LaGaSe₃ (C2/m)
functional: r2SCAN+rVV10
volume: 26.3 Å³ per atom

Ce₃Ni₆Si₂ (Im3̄m)
functional: r²SCAN
highest mode slope: 4.0 cm-1/GPa
highest mode Gruneisen parameter: 1.32
least Gruneisen parameter of modes from 50 cm-1: 0.2
bulk modulus: 107 GPa

CuAuSb (P4/nmm)
functional: r²SCAN
volume: 18.7 Å³ per atom

Ba₂GeS₅ (Cm)
functional: HSE
electronic permittivity: 4.76
refractive index: 2.18
birefringence: 0.058
reflectance below the gap: 0.138
electronic polarisability: 28.8 Å³ per formula unit

TaAlC₂ (P4/mmm), at the lattice parameters of HfAlC₂
functional: SevenNet-0 (machine-learned potential)
remark: without LO-TO splitting
top optical phonon: 673 cm⁻¹

BaAgP (P6₃/mmc)
functional: r2SCAN+rVV10 and r2SCAN
mean longitudinal polar phonon: 26 meV

YZrNi4Ga2 (P-6m2)
functional: r²SCAN
nearest neighbours (Ni–Ga): 2.43 Å
nearest neighbours (Zr–Ni): 2.60 Å
nearest neighbours (Y–Ni): 2.86 Å

M'-LuTaO₄ (P2/c), ε_biax = +1% in the (100) plane
functional: HSE
calculated smallest direct gap: 6.040 eV

YCuGe₂ (P2₁/m)
functional: r²SCAN
elastic constant (C46): 16.3 GPa

C12H28Cl2CuN4O2 (P-1)
functional: r2SCAN+rVV10
energy of formation: -0.27 eV per atom

ErIrGe₂(0 0 1) slab (Immm), terminated by half a layer of Er, with 2 Ge beneath
functional: r²SCAN
surface energy: 1.33 J/m²

KTi₃Mo₁₀S₂₆(101̄0) slab (P6₃/m)
functional: RPBE
adsorption energy of H by RPBE: -0.89 eV
adsorption energy of OH by RPBE: -1.68 eV
adsorption energy of H less that of OH by RPBE: 0.79 eV

HgCo(SeCN)₄ (I4̄)
functional: r²SCAN
energy above hull: 357 meV/atom
cohesive energy: 4.39 eV/atom
density: 3.65 g/cm³
formation energy with spin-orbit coupling: 0.242 eV/atom

In₂O₃-GeO₂-SnO₂-WO₃ glass (molar ratio 37.9:29:19.3:13.8)
functional: r2SCAN+rVV10
remark: a learned potential made the glass; this method failed its lab check; its conductivities tend to be low
Allen-Feldman thermal conductivity at 300 K: 0.650 W/(m K)
thermal diffusivity at 300 K: 0.279 mm²/s

In₃Te₄ (P4̄3m)
functional: r2SCAN+rVV10
plasma frequency: 3.08 eV
rms Fermi velocity: 5.18 ×10⁵ m/s
resistivity times mean free path: 27.4 ×10⁻¹⁶ Ω m²

TaCoB (Pmmn)
functional: r²SCAN
mean Bader basin volume (Ta): 12.0 Å³
mean Bader basin volume (Co): 10.7 Å³
mean Bader basin volume (B): 9.8 Å³

PtSeBr₂ (P1̄)
functional: r2SCAN+rVV10
electron mass (at 17° from [11−1]): 0.31 m_e
electron mass (at 32° from [1−11]): 0.82 m_e
electron mass (at 9° from [011]): 4.7 m_e

Pb₀.₂₅Ge₀.₇₅Se (Pnma), substitutionally disordered alloy
functional: r2SCAN+rVV10
mean nearest neighbour distances (Ge–Se): 2.56 Å
mean nearest neighbour distances (Pb–Se): 2.87 Å

YRh₅ on 3C-SiC (001)
functional: r2SCAN with HSE06 band edges
remark: this method failed its lab check
electron barrier: 0.65 eV
hole barrier: 1.57 eV

TlSmSnBr₆ (P312)
functional: r2SCAN+rVV10
mean electron mass: 2.30 electron masses

SrIn₂O₄ (Pnma), interchange of one In atom and one Sr atom, charge: 0
functional: r²SCAN
energy to exchange two nearby atoms: 2.47 eV

Sc₁₀Sn₃Sb₃ (P31m), Sb-site In (InSb), 1 out of 9
functional: r2SCAN+D3(BJ)
density of states within about 0.4 eV of the Fermi level: 0.730 states/eV per atom

Ag2InAlO4 (P-3m1), Al vacancy, in equilibrium with the phases into which the crystal would decompose
functional: r2SCAN with HSE06 band edges
remark: further charges may be stable
formation energy with Fermi level in mid gap: 3.66 eV

Ca₃Cu (Pnma)
functional: r²SCAN
mean Bader basin volume (Ca): 22.7 Å³
mean Bader basin volume (Cu): 62.1 Å³

MnNi₄In (F4̄3m)
functional: r²SCAN
site moments (Mn): 3.98 μB
site moments (Ni): 0.49 μB
site moments (In): -0.04 μB

chalcopyrite CdSnAs₂, Cd-site Ho (HoCd), at the defect's most favorable μ limit
functional: r2SCAN+rVV10 with HSE06 band edges
formation energy with Fermi level at valence band top (charge +1): 1.23 eV
formation energy with Fermi level at valence band top (charge 0): 1.50 eV

Rb₂AgMgCl₅ (Cmc2₁)
functional: r2SCAN+rVV10
calculated band gap: 3.39 eV

Ba₆SbAs₂P (P2₁/c)
functional: r2SCAN+rVV10
electron mass (at 15° from c): 0.23 m_e
electron mass (along b): 0.32 m_e
electron mass (at 15° from the normal to the bc plane): 0.34 m_e

Sn₄Ge₇C (P3m1)
functional: r²SCAN
volume: 24.9 Å³ per atom

FrGaH₃ (C2/m)
functional: r²SCAN
r2SCAN gap without the coupling: 3.38 eV

Cu2SiSe3 (Cc)
functional: r²SCAN
elastic constant (C11): 124 GPa
elastic constant (C12): 48.8 GPa
elastic constant (C13): 42.0 GPa
elastic constant (C22): 127 GPa
elastic constant (C23): 44.8 GPa
elastic constant (C33): 124 GPa

GaAs, O–B complex (OAs–BGa)
functional: r²SCAN
lowest energy found relative to the nearest pair (charge +1, 4.7 Å apart): 0.09 eV